Simulation summary

Task: estimate the r2SCAN+rVV10 result for C18H26N2O10P2 (P-1, No. 2).
Answer: electron band mass 3.50 mₑ

Q: What does r2SCAN+rVV10 give for C12H16O2 (P-1, No. 2)?
A: The electron band mass is 3.50 mₑ.

Task: estimate the r2SCAN+rVV10 result for C5H3NO3S (Pna2_1, No. 33).
Answer: electron band mass 9.60 mₑ

Q: What does r2SCAN+U give for Tl2AgCo3F12 (R-3m, No. 166)?
A: The electron band mass is 11.00 mₑ.

Q: What does r2SCAN+rVV10 give for NH3BH3 (Cmc2_1, No. 36)?
A: The electron band mass is 0.77 mₑ.

Q: What does r2SCAN+rVV10 give for (C3H5ON2)(NO3) (Cc, No. 9)?
A: The electron band mass is 14.00 mₑ.

Q: What does r2SCAN+U give for CaMnO3 (Cmcm, No. 63)?
A: The electron band mass is 0.73 mₑ.

Q: What does r2SCAN+rVV10 give for In3SbTe6 (P2_1/m, No. 11)?
A: The electron band mass is 0.24 mₑ.

Q: What does r2SCAN+rVV10 give for C4H10Cl2S2Zn (P2_1/c, No. 14)?
A: The electron band mass is 3.50 mₑ.

Q: What does r2SCAN+rVV10 give for Ag2PbNpBr8 (P-1)?
A: The electron band mass is 20.00 mₑ.

Task: estimate the r2SCAN+rVV10 result for Ga2Sn2Se5 (Pna2_1, No. 33).
Answer: electron band mass 0.46 mₑ

Task: estimate the HLE17 result for Ag2SCl6 (C2/m, No. 12).
Answer: electron band mass 1.16 mₑ

Q: What does DFT-r2SCAN give for Ga4SnO7 (Pmn2_1, No. 31)?
A: The electron band mass is 0.76 mₑ.

Task: estimate the DFT-r2SCAN result for alpha-MnSO4 ([010]–[100] shear strain: +3%).
Answer: electron band mass 1.66 mₑ

Task: estimate the DFT-r2SCAN result for Y2W2O7(TeO3)2 (P-1, No. 2).
Answer: electron band mass 7.30 mₑ

Q: What does DFT-r2SCAN give for Ca13Y6F43 (R3, No. 146)?
A: The electron band mass is 2.00 mₑ.

Q: What does DFT-PBEsol give for SrTeF6 (C2/m, No. 12) (remark: doubtful)?
A: The electron band mass is 1.15 mₑ.

Q: What does r2SCAN+U+rVV10 give for TlNiCrCl6 (P312, No. 149)?
A: The electron band mass is 11.00 mₑ.

Q: What does r2SCAN+rVV10 give for Cs2AgCdCl5 (Cmc21)?
A: The electron band mass is 0.48 mₑ.

Q: What does LMBJ give for Al4SnGeTe2 (I-4, No. 82) (+2.4% [110] uniaxial strain) (remark: doubtful)?
A: The electron band mass is 0.23 mₑ.

Q: What does r2SCAN+U+rVV10 give for LiBiMnBr6 (P-31c, No. 163)?
A: The electron band mass is 1.10 mₑ.

Task: estimate the r2SCAN+U result for Na3Cr2VO6 (C2/m).
Answer: electron band mass 3.40 mₑ

Q: What does r2SCAN+rVV10 give for C30H36B2O4 (P-1, No. 2)?
A: The electron band mass is 13.00 mₑ.

Task: estimate the DFT (LDA) result for Sc4S3O3 (C2, No. 5).
Answer: electron band mass 0.62 mₑ